DFT results

formula & symmetry & method & remark & magnetic moment per formula unit [μB] \\
\hline
MgMnCl4 & P2/c & r2SCAN+U & the magnetic order is undecided & 0.00 \\
AlTi₂Zn & P4/mmm & r²SCAN & the magnetic order is undecided & 1.97 \\
CoIr₂Sc₃ & P3̄m1 & HISS & - & 0.48 \\
Ru₃Sc₂Zr & P3̄m1 & r²SCAN & - & 0.00 \\